Simulation summary

crystal; space group; method; result
Co3O2F4; C2/m; r2SCAN+U; "volume of the conventional unit cell 390.6 Å³; number of formula units Z 4; volume per atom 10.85 Å³"
ScInAlN3; Cc, no. 9; DFT (PBE); "volume of the conventional unit cell 323.7 Å³; number of atoms in the cell 24; volume per atom 13.49 Å³"